Calculated properties

crystal, symmetry, method, computed minimum vertical gap between the valence and conduction bands [eV], computed energy gap including spin-orbit interaction [eV], quasiparticle weight at the valence band maximum, quasiparticle weight at the conduction band minimum
TiTaO4, I4_1md, GW (G0W0@HSE06), 2.42, 2.35, 0.74, 0.80